Simulation summary

r2SCAN predicts that Ac3I2O10 (I4/mmm) has an energy above hull of 0.0 meV/atom, a cohesive energy of 4.92 eV/atom, a states at Fermi level of 0.12 per eV per atom, an unenhanced Sommerfeld coefficient of 4.3 mJ/(mol K²), a density of 7.94 g/cm³ and a formation energy with spin-orbit coupling of -2.133 eV/atom.

PBEsol+DMFT gives Pd3Se5Te (P3m1) (on the lattice of Pt3TeSe5) an electronic heat capacity coefficient γ of 9.873 mJ/(mol K²).

PET-OMAD-S (machine-learned potential) gives AsCdGaS (R3m) a lowest optical phonon at the zone centre (negative if imaginary) of 46.65 cm⁻¹, a mean linear thermal expansion coefficient at 300 K of 6.202 10⁻⁶/K, a thermal expansion coefficient across the c axis at 300 K of 4.990 10⁻⁶/K, a thermal expansion coefficient along the c axis at 300 K of 8.627 10⁻⁶/K, a mean Grüneisen parameter at 300 K of 0.692 and a heat capacity at constant pressure at 300 K of 93.28 J/(mol K).

r2SCAN gives Au6SiSr2Zn (R-3m) an energy above hull of 84 meV/atom, a cohesive energy of 3.55 eV/atom, a states at Fermi level of 0.35 per eV per atom, an unenhanced Sommerfeld coefficient of 8.3 mJ/(mol K²), a density of 10.61 g/cm³ and a formation energy with spin-orbit coupling of -0.527 eV/atom.

r2SCAN gives Ba2Lu2O5 (Ima2) an isochoric heat capacity (50 K) of 55.8 J/(mol K), an isochoric heat capacity (100 K) of 111.6 J/(mol K), an isochoric heat capacity (200 K) of 169.2 J/(mol K), an isochoric heat capacity (298 K) of 193.5 J/(mol K), an isochoric heat capacity (600 K) of 215.1 J/(mol K) and an isochoric heat capacity (1000 K) of 221.4 J/(mol K).

r2SCAN gives Ca3N3Ta (Cmcm) an isochoric heat capacity (50 K) of 24.5 J/(mol K), an isochoric heat capacity (100 K) of 72.1 J/(mol K), an isochoric heat capacity (200 K) of 122.5 J/(mol K), an isochoric heat capacity (298 K) of 144.2 J/(mol K), an isochoric heat capacity (600 K) of 165.2 J/(mol K) and an isochoric heat capacity (1000 K) of 170.8 J/(mol K).

PBEsol+DMFT predicts that Ta4V2FeRu (P4/mmm) (1 + 1 superlattice) has an electronic heat capacity coefficient γ of 15.496 mJ/(mol K²).

PBEsol+DMFT predicts that Cu7Ni3 (C2/m) has an electronic heat capacity coefficient γ of 16.92 mJ/(mol K²).

r2SCAN gives Ba2ClInO3 (P4/nmm) an isochoric heat capacity (50 K) of 49.0 J/(mol K), an isochoric heat capacity (100 K) of 98.7 J/(mol K), an isochoric heat capacity (200 K) of 140.0 J/(mol K), an isochoric heat capacity (298 K) of 155.4 J/(mol K), an isochoric heat capacity (600 K) of 169.4 J/(mol K) and an isochoric heat capacity (1000 K) of 172.9 J/(mol K).

r²SCAN+rVV10 gives NSbZn (Cm) an energy above hull of 110 meV/atom, a cohesive energy of 3.04 eV/atom, a states at Fermi level of 0.17 per eV per atom, an unenhanced Sommerfeld coefficient of 1.17 mJ/(mol K²), a density of 4.77 g/cm³ and a formation energy with spin-orbit coupling of 0.052 eV/atom.

PBEsol+DMFT predicts that CrRu2 (I4/mmm) has an electronic heat capacity coefficient γ of 13.638 mJ/(mol K²).

PBEsol+DMFT predicts that the Ag3Al3Co(11-20) surface (R3m) (4.3 Å film) has an electronic heat capacity coefficient γ of 45.906 mJ/(mol K²).

r2SCAN gives Ba3Sn3Zn (C2/m) an energy above hull of 43 meV/atom, a cohesive energy of 3.19 eV/atom, a states at Fermi level of 0.13 per eV per atom, an unenhanced Sommerfeld coefficient of 2.17 mJ/(mol K²), a density of 5.61 g/cm³ and a formation energy with spin-orbit coupling of -0.715 eV/atom.

PBEsol+DMFT gives AgBr6Cu (R-3) an electronic heat capacity coefficient γ of 4.952 mJ/(mol K²).

r²SCAN+rVV10 predicts that BaYAgSe3 (Cmcm) has an isochoric heat capacity (50 K) of 67.8 J/(mol K), an isochoric heat capacity (100 K) of 116.4 J/(mol K), an isochoric heat capacity (200 K) of 139.8 J/(mol K), an isochoric heat capacity (298 K) of 145.2 J/(mol K), an isochoric heat capacity (600 K) of 148.2 J/(mol K) and an isochoric heat capacity (1000 K) of 149.4 J/(mol K).

r2SCAN gives Al2CuGa (P4/mmm) an energy above hull of 107 meV/atom, a cohesive energy of 3.53 eV/atom, a states at Fermi level of 0.28 per eV per atom, an unenhanced Sommerfeld coefficient of 2.64 mJ/(mol K²) and a density of 5.23 g/cm³.